Simulation summary

TlPbI3 (Cmcm) by r²SCAN+rVV10, averaged at 300 K => mean hole mass 0.76 mₑ
Ba7HfSn6O21 (R-3m) by a calculation of effective masses (r²SCAN on HSE06's structure, without spin-orbit coupling) => mean hole mass 2.16 mₑ, density-of-states mass of the electrons 0.28 mₑ, electron mass in the lightest direction 0.24 mₑ, electron mass in the heaviest direction 0.45 mₑ, electrons' distance to the next band at their edge 1.42 eV, density-of-states mass of the holes 6.40 mₑ
CuSi2P3 (Cc) by a calculation of effective masses (r²SCAN on HSE06+D3's structure, without spin-orbit coupling) => mean hole mass 0.59 mₑ, density-of-states mass of the electrons 0.70 mₑ, electron mass in the lightest direction 0.18 mₑ, electron mass in the heaviest direction 3.69 mₑ, electrons' distance to the next band at their edge 0.76 eV, density-of-states mass of the holes 1.19 mₑ
TlIn3I4 (Pmm2) by r²SCAN+rVV10, averaged at 300 K => mean hole mass 0.35 mₑ
KLaSn2O6 (Pmn21) by r²SCAN, averaged at 300 K => mean hole mass 3.11 mₑ
KAcSiTe4 (P21) by r²SCAN+rVV10, averaged at 300 K => mean hole mass 0.58 mₑ
PNCl2 (Cmc21) by r²SCAN+rVV10, averaged at 300 K => mean hole mass 3.05 mₑ
1T-Sc2CCl2 by r²SCAN+D4, averaged at 300 K => mean hole mass 1.92 mₑ
Hg2WO4 (C2/c) by r²SCAN, averaged at 300 K => mean hole mass 0.72 mₑ
Li2SnGeS4 (I-42m) by r²SCAN+rVV10, averaged at 300 K => mean hole mass 0.74 mₑ
hexagonal LiCdBO3 by r²SCAN, averaged at 300 K => mean hole mass 2.18 mₑ
Tl2CdBr8 (P-3) by r²SCAN, averaged at 300 K => mean hole mass 8.40 mₑ